DFT results

Crystal, Space group, Method, Result
La-Ir-Zn compound La2Ir2Zn, C2/c, r²SCAN, unscreened free-carrier plasma energy ħω_p 2.26 eV; lowest of the three principal unscreened plasma energies 2.05 eV; energy of the lowest-lying plasmon 12.08 eV; solar absorptance αs (opaque) 46 %; visible transmittance T_vis at a film thickness of 10 nm 25 %; energy width ΔE of the hyperbolic window 0.00 eV
silver gold germanide Ag2Au8Ge, P4/mmm, r²SCAN, unscreened free-carrier plasma energy ħω_p 7.25 eV; lowest of the three principal unscreened plasma energies 7.03 eV; plasmonic FOM (−Re ε/Im ε) at 633 nm 2.5; solar absorptance αs (opaque) 21 %; visible transmittance T_vis at a film thickness of 10 nm 47 %; energy width ΔE of the hyperbolic window 0.00 eV
Y2Ni3GaSn4, P-4m2, r²SCAN, unscreened free-carrier plasma energy ħω_p 4.00 eV; lowest of the three principal unscreened plasma energies 2.80 eV; energy of the lowest-lying plasmon 14.49 eV; solar absorptance αs (opaque) 47 %; visible transmittance T_vis at a film thickness of 10 nm 26 %; energy width ΔE of the hyperbolic window 0.00 eV
yttrium magnesium rhodium phosphide Y2MgRh4P3, P-4m2, r²SCAN, unscreened free-carrier plasma energy ħω_p 3.26 eV; lowest of the three principal unscreened plasma energies 3.18 eV; energy of the lowest-lying plasmon 18.50 eV; solar absorptance αs (opaque) 48 %; visible transmittance T_vis at a film thickness of 10 nm 30 %; energy width ΔE of the hyperbolic window 0.00 eV
V-Rh-Zn compound VRh5Zn2, I4/mmm, r²SCAN, unscreened free-carrier plasma energy ħω_p 4.13 eV; lowest of the three principal unscreened plasma energies 4.06 eV; energy of the lowest-lying plasmon 21.69 eV; plasmonic FOM (−Re ε/Im ε) at 633 nm 0.26; solar absorptance αs (opaque) 29 %; visible transmittance T_vis at a film thickness of 10 nm 9 %
Zr-Ni-Au-Al compound Zr3NiAu2Al3, P-62m, r²SCAN, unscreened free-carrier plasma energy ħω_p 2.26 eV; lowest of the three principal unscreened plasma energies 1.55 eV; energy of the lowest-lying plasmon 15.69 eV; solar absorptance αs (opaque) 44 %; visible transmittance T_vis at a film thickness of 10 nm 22 %; energy width ΔE of the hyperbolic window 0.00 eV
DyPtGa, Pnma, r²SCAN, unscreened free-carrier plasma energy ħω_p 4.18 eV; lowest of the three principal unscreened plasma energies 3.42 eV; energy of the lowest-lying plasmon 14.54 eV; plasmonic FOM (−Re ε/Im ε) at 633 nm 0.18; solar absorptance αs (opaque) 41 %; visible transmittance T_vis at a film thickness of 10 nm 36 %
titanium tin boride Ti3SnB, P63/mmc, r²SCAN, unscreened free-carrier plasma energy ħω_p 2.65 eV; lowest of the three principal unscreened plasma energies 2.25 eV; energy of the lowest-lying plasmon 17.61 eV; solar absorptance αs (opaque) 48 %; visible transmittance T_vis at a film thickness of 10 nm 32 %; energy width ΔE of the hyperbolic window 0.00 eV
Sr-Pd-Ga-Sn compound SrPdGaSn, R3m, r²SCAN, unscreened free-carrier plasma energy ħω_p 4.69 eV; lowest of the three principal unscreened plasma energies 3.52 eV; energy of the lowest-lying plasmon 12.30 eV; plasmonic FOM (−Re ε/Im ε) at 633 nm 0.51; solar absorptance αs (opaque) 45 %; visible transmittance T_vis at a film thickness of 10 nm 43 %
LaPd4Cu2, I4/mmm, r²SCAN, unscreened free-carrier plasma energy ħω_p 3.90 eV; lowest of the three principal unscreened plasma energies 3.72 eV; plasmonic FOM (−Re ε/Im ε) at 633 nm 0.02; solar absorptance αs (opaque) 43 %; visible transmittance T_vis at a film thickness of 10 nm 26 %; energy width ΔE of the hyperbolic window 0.00 eV
ordered Ba0.25Sr0.75Cu, P3m1, r²SCAN+rVV10, unscreened free-carrier plasma energy ħω_p 3.19 eV; lowest of the three principal unscreened plasma energies 3.07 eV; plasmonic FOM (−Re ε/Im ε) at 633 nm 1.3; solar absorptance αs (opaque) 36 %; visible transmittance T_vis at a film thickness of 10 nm 54 %
silver hafnium nitride AgHf4N3, R-3m, r²SCAN, unscreened free-carrier plasma energy ħω_p 2.68 eV; lowest of the three principal unscreened plasma energies 2.15 eV; energy of the lowest-lying plasmon 14.42 eV; plasmonic FOM (−Re ε/Im ε) at 633 nm 0.56; solar absorptance αs (opaque) 34 %; visible transmittance T_vis at a film thickness of 10 nm 28 %